r²SCAN+rVV10 predicts that orthorhombic Ba₂MgSbAs in Cmc2₁, orthorhombic (T = 600 K) has a third-order anharmonic force in classically sampled thermal configurations as a percent of the harmonic force of 26, a percentage contribution of four-phonon processes to the scattering of heat-carrying phonons of 14 and a tunnelling contribution as a percentage of thermal conductivity of 16. RPA+ on HSE06's orbitals predicts that a Schottky pair in lithium chloride LiCl (rock-salt) has a formation energy E_f with isolated, fully charged constituents of 1.51 eV. HSE06 hybrid DFT predicts that B27-TiB (uniaxial strain ∥ [100]: +4.5%, transverse dimensions constant) has a density of states N(E) averaged over approximately E_F ± 0.2 eV of 0.348 states/eV per atom, an E(ε) − E(0) of 29.17 meV/atom and a σ_uniaxial (tensile > 0) of 18.94 GPa. r2SCAN meta-GGA gives orthorhombic MgPdCuAu intermetallic in Pmmm, orthorhombic a number of electrons in occupied 4d states per Pd atom of 9.6, a palladium 4d band centre (filled states only, Fermi level at zero) of -3.15 eV, a number of electrons in occupied 3d states per Cu atom of 9.8, a copper 3d band centre (filled states only, Fermi level at zero) of -2.73 eV, a number of electrons in occupied 5d states per Au atom of 9.8 and a gold 5d band centre (filled states only, Fermi level at zero) of -5.22 eV. r2SCAN meta-GGA gives tetragonal HfPd₁₂Al₃ intermetallic in P4/mmm, tetragonal an optical absorption per unit volume of a small spherical particle in water between 400 and 700 nm of 12 μm²/μm³ and an optical absorption per unit volume of a small spherical particle in water between 700 and 1350 nm of 4.9 μm²/μm³. r²SCAN + SOC gives orthorhombic BaV₂O₅(SeO₃) in Pnma, orthorhombic a spin-orbit-induced spin splitting in the valence band of 0.00 meV, a coefficient α of the SOC-induced valence-band spin splitting of 0.00 eV Å, a conduction-band spin splitting Δ_c of 0.00 meV and a conduction band spin splitting parameter α_c of 0.00 eV Å. HSE06+BSE gives tetragonal ordered BeS₀.₅Se₀.₅ in P4̄m2, tetragonal (uniaxially strained by +1.6% along [110]) a refractive index at 589 nm including excitonic effects of 2.555. r2SCAN meta-GGA gives tetragonal rubidium plutonium oxide Rb₄PuO₅ in I4, tetragonal a volume of 20.9 Å³ per atom. r²SCAN+rVV10 gives monoclinic ordered VSe₁.₅S₀.₅ in Pm, monoclinic a d(log moment)/d(log volume) of 0.38 and a bulk modulus under hydrostatic loading of 36.5 GPa. r²SCAN + SOC predicts that electrons in cubic yttrium scandium fluoride YScF₆ in Fm3̄m, cubic has a Seebeck coefficient α for a doping density of 1e+18/cm³ at 300 K of -765 μV K⁻¹, a Seebeck coefficient α for a doping density of 1e+19/cm³ at 300 K of -567 μV K⁻¹, a Seebeck coefficient α for a doping density of 1e+20/cm³ at 300 K of -370 μV K⁻¹ and a Seebeck coefficient α for a doping density of 1e+21/cm³ at 300 K of -178 μV K⁻¹. r2SCAN meta-GGA gives tetragonal CaLa₃Zn₄ intermetallic in P4/mmm, tetragonal an interband part of Im ε(ω) at a photon energy of 3 eV of 6.0 and an interband part of Im ε(ω) at a photon energy of 5 eV of 4.8. r²SCAN+rVV10 with HSE06 band edges gives the S vacancy in hexagonal cadmium sulfide CdS in P6₃mc, hexagonal (2b site at fractional coordinates 1/3, 2/3, 0.29, optimal growth conditions for forming this defect) a defect formation energy at the valence band maximum (q = +2) of -0.93 eV.